Calculated properties

* SeS2 (No. 1), electron carriers: r2SCAN+SOC thermoelectric power at 600 K and a carrier density of 1e+18 cm⁻³ -612 μV/K, thermoelectric power at 600 K and a carrier density of 1e+19 cm⁻³ -415 μV/K, thermoelectric power at 600 K and a carrier density of 1e+20 cm⁻³ -232 μV/K, thermoelectric power at 600 K and a carrier density of 1e+21 cm⁻³ -108 μV/K
* chalcopyrite MgSiAs2 (I-42d), C on As's site, in the growth that favours it most: r2SCAN with HSE06 band edges (remark: further charges may be stable) E_f(q = 0, E_F = E_VBM) 2.90 eV, E_f(q = -1, E_F = E_VBM) 3.09 eV
* Co3Ir3Mo2 (No. 6), +0.5% strain applied along the [100] axis: DFT (PBEsol) N(E) within ~0.2 eV of E_F 0.819 states/eV per atom, spin polarization ratio near the Fermi energy 6.67 %, maximum local spin moment 0.596 μB, elastic strain energy 0.404 meV per atom, uniaxial stress σ (positive in tension) 2.142 GPa
* rhombohedral Ge4As2Te7(0001) covered by monoclinic CoGe(110): r2SCAN+rVV10 (remark: this method failed a lab check: work of separation) work of separation per unit area 1.72 J m⁻²
* SnCuSc (No. 216): DFT (r2SCAN) closest Cu–Sn contact distance 2.68 Å, closest Sc–Cu contact distance 2.68 Å
* NiTlBr3 (No. 62): r2SCAN+U+rVV10 unsigned on-site spin magnetic moment (Ni, w/ SOC) 1.63 μB
* GaZr3C (No. 63): DFT (r2SCAN) superconducting gap Δ 0.10 meV, London magnetic penetration depth 63 nm, coherence length in the superconducting state 550 nm, phonon-enhanced Sommerfeld coefficient 11 mJ/(K² mol of formula units), Fermi-level density of states g(E_F) summed over spin 0.62 per eV per atom, plasma frequency ω_p 3.8 eV
* MgCaSr6 (No. 139): DFT (r2SCAN) maximum ρλ over the transport axes 31.6 ×10⁻¹⁶ Ω m², spin polarization P of the electric current 8 %
* CuBS2 (No. 4): r2SCAN+SOC (remark: The undoped crystal's own electrons and holes change the coefficient by 10 μV/K or more up to 10¹⁸ per cm³ at 900 K, and the second set's often at heavier doping and lower temperature too. Those values hang on the gap, and on giving electrons and holes the same relaxation time. r2SCAN usually makes a gap too narrow. HSE06 gives these bands a gap of 1.96 eV) intrinsic Seebeck coefficient along the direction of highest electrical conductivity at 600 K -521 μV/K, intrinsic Seebeck coefficient along the direction of highest electrical conductivity at 900 K -350 μV/K, 600 K undoped thermopower along the axis of second-highest σ -352 μV/K, 900 K undoped thermopower along the axis of second-highest σ -240 μV/K, Seebeck coefficient S of the undoped material at 600 K along the principal axis of lowest conductivity 42 μV/K, Seebeck coefficient S of the undoped material at 900 K along the principal axis of lowest conductivity 23 μV/K
* K2NiF4-type Ca2SiO4, neutral point defect V_O, O-rich: DFT (r2SCAN) formation enthalpy 6.5 eV
* AlBiSr2Se5 (No. 36), for T = 600 K: r2SCAN+rVV10 intragranular κ_lat along the a axis (grain size 100 nm) 1.1 W/(m·K), intragranular κ_lat along the b axis (grain size 100 nm) 0.42 W/(m·K), lattice contribution to the thermal conductivity along c within one grain of size 100 nm 0.48 W/(m·K)
* Eu2TeF2 (No. 139): DFT (r2SCAN) m_e* (DOS) 0.32 m_0, N_C (300 K) 4.6e+18 cm⁻³, energy of the next same-spin conduction band above the lowest conduction band 0.73 eV, opposite-spin CB edge relative to the overall CB minimum 0.72 eV, m*_DOS,h 33 m_0, valence-band effective DOS at 300 K 4.8e+21 cm⁻³
* CeNI (No. 129): r2SCAN shifted to the HSE06 gap+SOC calculated absorption edge offset above E_g 0.03 eV, threshold energy for direct absorption of 10 per micrometer 2.32 eV, 589 nm absorption coefficient due to k-conserving transitions 3.1 per μm, ideal solar cell efficiency η (thickness L = 0.5 μm, direct absorption) 23.0 %
* β-Na3PS4: r2SCAN+rVV10 magnetization M 0.0 μ_B/atom
* Al3Ta5 (No. 69), point defect Sn_Ta (14-fold site), 1 in every 20 substituted: MS0 N(E) within ~0.4 eV of E_F 0.463 states/eV per atom
* cryolite-type GaNa3F6, (10-1) surface, F termination above F: DFT (r2SCAN) γ_surf 0.6 J m⁻²
* Ru2MgSi2 (No. 139): DFT (r2SCAN) CIELAB lightness L* 79, a* 0.00, yellowness (b*) 8, CIELAB chroma C* 8
* PdMgLiF6 (No. 102): DFT (r2SCAN) average Bader volume of Li 3.0 Å3, average Bader volume of Mg 4.5 Å3, average Bader volume of Pd 12.2 Å3, average Bader volume of F 13.4 Å3
* Ti2Pr2O5S2 (No. 139): DFT (r2SCAN) (remark: 4f levels left out) calculated direct band gap 1.23 eV
* Bi4Si3O12 (No. 220): revPBE isotropic shear modulus 44.4 GPa, Young's modulus (isotropic average) 98.8 GPa, Poisson coefficient ν in the isotropic approximation 0.112, elastic stiffness constant C11 102 GPa, elastic stiffness constant C12 12.6 GPa, elastic stiffness constant C13 12.6 GPa
* CuInS2 (P3m1): DFT (r2SCAN) CIELAB lightness L* 60, a* -2, yellowness (b*) -1, CIELAB chroma C* 2
* Au2Nb3 (No. 139): DFT (r2SCAN) shear modulus 60.9 GPa, E 165 GPa, Poisson's coefficient ν 0.35, density 12.6 g cm⁻³, bulk modulus 187 GPa, Ranganathan–Ostoja-Starzewski anisotropy index 0.28
* Hf3Zr6O (Cmc21): DFT (r2SCAN) calculated band gap in the presence of spin-orbit coupling 0.00 eV
* Co3Ni6Pt (P21/m): DFT (r2SCAN) calculated band gap in the presence of spin-orbit coupling 0.00 eV